Simulation summary

According to a learned potential, harmonic, on a structure that the potential relaxed and DFT didn't, Li<sub>4</sub>CaSeS<sub>2</sub> (R-3m, #166) has a lowest zone-center optical phonon frequency (MLIP, imaginary shown as negative) of 88 1/cm, a maximum phonon frequency at Γ from a machine-learned interatomic potential (no NAC) of 446 1/cm, a lowest cell-doubling zone-boundary phonon frequency (MLIP, imaginary modes shown as negative) of 59 1/cm, an imaginary soft-mode frequency from an ML potential (most negative value, 0 if none) of 0 1/cm, a MLIP maximum phonon frequency of 480 1/cm and a first moment of the normalised phonon DOS from a machine-learned potential of 264 1/cm.